## MoTeSe [R3m]
r2SCAN results
Kurtz–Perry effective second-harmonic generation coefficient d$_{KP}$: 51.4 pm/V
largest nonlinear optical coefficient d with fundamental and second harmonic polarised in the same direction: 112 pm/V
Miller coefficient: 0.021 pm/V

## ScIn(AsO$_{4}$)$_{2}$ [I$\bar{4}$m2]
r2SCAN results
Kurtz–Perry effective second-harmonic generation coefficient d$_{KP}$: 1.01 pm/V
largest nonlinear optical coefficient d with fundamental and second harmonic polarised in the same direction: 1.37 pm/V
Miller coefficient: 0.048 pm/V

## MgCdS2 [I-42d]
r2SCAN results
Kurtz–Perry effective second-harmonic generation coefficient d$_{KP}$: 5.62 pm/V
largest nonlinear optical coefficient d with fundamental and second harmonic polarised in the same direction: 7.67 pm/V
Miller coefficient: 0.131 pm/V

## Ag$_{3}$AsS$_{4}$ [I$\bar{4}$2m]
r2SCAN results
Kurtz–Perry effective second-harmonic generation coefficient d$_{KP}$: 55.2 pm/V
largest nonlinear optical coefficient d with fundamental and second harmonic polarised in the same direction: 75.4 pm/V
Miller coefficient: 0.159 pm/V